CoRuAsO6 [P-31c, no. 163]; DFT-HSE06; calculated band gap 1.9 eV